* Zn3Hg2CdSe6 (P3m1, #156): r²SCAN minimum optical phonon frequency ω_min at the Γ point (imaginary modes negative) 15.69 cm^-1